## RbAsBrF3 (P-1)
DFT-r2SCAN results
rubidium electric field gradient (Vzz): 1.54 ×10²¹ V/m²
Rb quadrupolar asymmetry parameter ηQ: 0.19
magnitude of the Rb quadrupole coupling constant: 4.98 MHz
maximum rubidium nuclear quadrupole resonance (NQR) frequency: 2.51 MHz
arsenic electric field gradient (Vzz): -23.3 ×10²¹ V/m²
As quadrupolar asymmetry parameter ηQ: 0.12

## CuBiOTe (P4/nmm)
DFT-r2SCAN results
tellurium electric field gradient (Vzz): 9.60 ×10²¹ V/m²
Te quadrupolar asymmetry parameter ηQ: 0.00

## Fe2Sr2OS2F2 (I4/mmm)
DFT-r2SCAN results
oxygen electric field gradient (Vzz): -4.26 ×10²¹ V/m²
O quadrupolar asymmetry parameter ηQ: 0.13
magnitude of the O quadrupole coupling constant: 2.64 MHz
maximum oxygen nuclear quadrupole resonance (NQR) frequency: 0.789 MHz
sulfur electric field gradient (Vzz): -2.97 ×10²¹ V/m²
S quadrupolar asymmetry parameter ηQ: 0.00

## YAgSiS4 (P21/m)
DFT-r2SCAN results
silver electric field gradient (Vzz): 6.58 ×10²¹ V/m²
Ag quadrupolar asymmetry parameter ηQ: 0.36
yttrium electric field gradient (Vzz): 7.46 ×10²¹ V/m²
Y quadrupolar asymmetry parameter ηQ: 0.40
silicon electric field gradient (Vzz): 1.61 ×10²¹ V/m²
Si quadrupolar asymmetry parameter ηQ: 0.73

## Cu5GaSi (Cmcm)
DFT-r2SCAN results
gallium electric field gradient (Vzz): 5.34 ×10²¹ V/m²
Ga quadrupolar asymmetry parameter ηQ: 0.98
magnitude of the Ga quadrupole coupling constant: 22.1 MHz
maximum gallium nuclear quadrupole resonance (NQR) frequency: 12.7 MHz
silicon electric field gradient (Vzz): -2.82 ×10²¹ V/m²
Si quadrupolar asymmetry parameter ηQ: 0.97

## MgAu2ZnAl (P3m1)
DFT-r2SCAN results
magnesium electric field gradient (Vzz): 2.78 ×10²¹ V/m²
Mg quadrupolar asymmetry parameter ηQ: 0.00
magnitude of the Mg quadrupole coupling constant: 13.4 MHz
maximum magnesium nuclear quadrupole resonance (NQR) frequency: 4.02 MHz
zinc electric field gradient (Vzz): -6.35 ×10²¹ V/m²
Zn quadrupolar asymmetry parameter ηQ: 0.00

## TiMoSi4 (C2/m)
DFT-r2SCAN results
titanium electric field gradient (Vzz): 2.23 ×10²¹ V/m²
Ti quadrupolar asymmetry parameter ηQ: 0.35
magnitude of the Ti quadrupole coupling constant: 13.3 MHz
maximum titanium nuclear quadrupole resonance (NQR) frequency: 2.82 MHz
molybdenum electric field gradient (Vzz): -2.63 ×10²¹ V/m²
Mo quadrupolar asymmetry parameter ηQ: 0.82

## Ca3Y5Se8 (R-3m)
DFT-r2SCAN results
calcium electric field gradient (Vzz): 0.06 ×10²¹ V/m²
Ca quadrupolar asymmetry parameter ηQ: 0.78
magnitude of the Ca quadrupole coupling constant: 0.058 MHz
maximum calcium nuclear quadrupole resonance (NQR) frequency: 0.012 MHz

## Ag3RbSe2 (C2/m)
DFT-r2SCAN results
rubidium electric field gradient (Vzz): -2.00 ×10²¹ V/m²
Rb quadrupolar asymmetry parameter ηQ: 0.34
magnitude of the Rb quadrupole coupling constant: 6.45 MHz
maximum rubidium nuclear quadrupole resonance (NQR) frequency: 3.29 MHz

## Au5Mn (P-62m)
DFT-r2SCAN results
manganese electric field gradient (Vzz): -0.53 ×10²¹ V/m²
Mn quadrupolar asymmetry parameter ηQ: 0.42
magnitude of the Mn quadrupole coupling constant: 4.22 MHz
maximum manganese nuclear quadrupole resonance (NQR) frequency: 1.23 MHz

## Pb2NiZr6 (P-62m)
DFT-r2SCAN results
nickel electric field gradient (Vzz): 8.05 ×10²¹ V/m²
Ni quadrupolar asymmetry parameter ηQ: 0.00
magnitude of the Ni quadrupole coupling constant: 31.5 MHz
maximum nickel nuclear quadrupole resonance (NQR) frequency: 15.8 MHz
lead electric field gradient (Vzz): 28.6 ×10²¹ V/m²
Pb quadrupolar asymmetry parameter ηQ: 0.00

## Al14ZnSi (Amm2)
DFT-r2SCAN results
zinc electric field gradient (Vzz): 1.43 ×10²¹ V/m²
Zn quadrupolar asymmetry parameter ηQ: 0.55
magnitude of the Zn quadrupole coupling constant: 4.22 MHz
maximum zinc nuclear quadrupole resonance (NQR) frequency: 1.20 MHz
silicon electric field gradient (Vzz): 0.76 ×10²¹ V/m²
Si quadrupolar asymmetry parameter ηQ: 0.11

## Rh3MnMg2 (Cmmm)
DFT-r2SCAN results
manganese electric field gradient (Vzz): -0.57 ×10²¹ V/m²
Mn quadrupolar asymmetry parameter ηQ: 0.00
magnitude of the Mn quadrupole coupling constant: 4.51 MHz
maximum manganese nuclear quadrupole resonance (NQR) frequency: 1.35 MHz

## C15H14ClN3O5 (P-1)
r2SCAN+rVV10 results
chlorine electric field gradient (Vzz): 35.2 ×10²¹ V/m²
Cl quadrupolar asymmetry parameter ηQ: 0.17
magnitude of the Cl quadrupole coupling constant: 69.5 MHz
maximum chlorine nuclear quadrupole resonance (NQR) frequency: 34.9 MHz

## TaNb6Rh (Amm2)
DFT-r2SCAN results
tantalum electric field gradient (Vzz): 1.80 ×10²¹ V/m²
Ta quadrupolar asymmetry parameter ηQ: 0.98
magnitude of the Ta quadrupole coupling constant: 138 MHz
maximum tantalum nuclear quadrupole resonance (NQR) frequency: 26.5 MHz
rhodium electric field gradient (Vzz): 9.17 ×10²¹ V/m²
Rh quadrupolar asymmetry parameter ηQ: 0.00

## Ni3Y2Ge2 (C2/m)
DFT-r2SCAN results
yttrium electric field gradient (Vzz): 5.59 ×10²¹ V/m²
Y quadrupolar asymmetry parameter ηQ: 0.15
germanium electric field gradient (Vzz): 4.88 ×10²¹ V/m²
Ge quadrupolar asymmetry parameter ηQ: 0.79
magnitude of the Ge quadrupole coupling constant: 23.1 MHz
maximum germanium nuclear quadrupole resonance (NQR) frequency: 3.65 MHz

## PuLiOTe (P4/nmm)
DFT-r2SCAN results
lithium electric field gradient (Vzz): -0.05 ×10²¹ V/m²
Li quadrupolar asymmetry parameter ηQ: 0.24
magnitude of the Li quadrupole coupling constant: 0.049 MHz
maximum lithium nuclear quadrupole resonance (NQR) frequency: 0.025 MHz
oxygen electric field gradient (Vzz): 1.06 ×10²¹ V/m²
O quadrupolar asymmetry parameter ηQ: 0.16

## PdCu2Ge (I-4m2)
DFT-r2SCAN results
palladium electric field gradient (Vzz): 1.23 ×10²¹ V/m²
Pd quadrupolar asymmetry parameter ηQ: 0.01
magnitude of the Pd quadrupole coupling constant: 19.6 MHz
maximum palladium nuclear quadrupole resonance (NQR) frequency: 5.88 MHz
germanium electric field gradient (Vzz): -1.34 ×10²¹ V/m²
Ge quadrupolar asymmetry parameter ηQ: 0.01

## Ti2AmLiO6 (Pmc21)
DFT-r2SCAN results
lithium electric field gradient (Vzz): -0.129 ×10²¹ V/m²
Li quadrupolar asymmetry parameter ηQ: 0.78
magnitude of the Li quadrupole coupling constant: 0.125 MHz
maximum lithium nuclear quadrupole resonance (NQR) frequency: 0.068 MHz
titanium electric field gradient (Vzz): 2.47 ×10²¹ V/m²
Ti quadrupolar asymmetry parameter ηQ: 0.51

## ZnNaRbBr4 (P21/m)
r2SCAN+rVV10 results
rubidium electric field gradient (Vzz): -2.35 ×10²¹ V/m²
Rb quadrupolar asymmetry parameter ηQ: 0.33
magnitude of the Rb quadrupole coupling constant: 7.57 MHz
maximum rubidium nuclear quadrupole resonance (NQR) frequency: 3.85 MHz
sodium electric field gradient (Vzz): -0.53 ×10²¹ V/m²
Na quadrupolar asymmetry parameter ηQ: 0.26

## ZnPt12Rh3 (P4/mmm)
DFT-r2SCAN results
zinc electric field gradient (Vzz): -0.30 ×10²¹ V/m²
Zn quadrupolar asymmetry parameter ηQ: 0.00
magnitude of the Zn quadrupole coupling constant: 0.874 MHz
maximum zinc nuclear quadrupole resonance (NQR) frequency: 0.262 MHz

## Ni7SbP2 (I4/mmm)
DFT-r2SCAN results
antimony electric field gradient (Vzz): 0.74 ×10²¹ V/m²
Sb quadrupolar asymmetry parameter ηQ: 0.00
magnitude of the Sb quadrupole coupling constant: 9.77 MHz
maximum antimony nuclear quadrupole resonance (NQR) frequency: 2.93 MHz
phosphorus electric field gradient (Vzz): 1.40 ×10²¹ V/m²
P quadrupolar asymmetry parameter ηQ: 0.00

## Pd2HoSi (Pnma)
DFT-r2SCAN results
palladium electric field gradient (Vzz): -6.31 ×10²¹ V/m²
Pd quadrupolar asymmetry parameter ηQ: 0.63
magnitude of the Pd quadrupole coupling constant: 101 MHz
maximum palladium nuclear quadrupole resonance (NQR) frequency: 28.3 MHz
silicon electric field gradient (Vzz): 1.90 ×10²¹ V/m²
Si quadrupolar asymmetry parameter ηQ: 0.71

## BiMgSc2 (P4/mmm)
DFT-r2SCAN results
scandium electric field gradient (Vzz): -1.80 ×10²¹ V/m²
Sc quadrupolar asymmetry parameter ηQ: 0.00
magnitude of the Sc quadrupole coupling constant: 9.55 MHz
maximum scandium nuclear quadrupole resonance (NQR) frequency: 2.05 MHz
magnesium electric field gradient (Vzz): 1.66 ×10²¹ V/m²
Mg quadrupolar asymmetry parameter ηQ: 0.00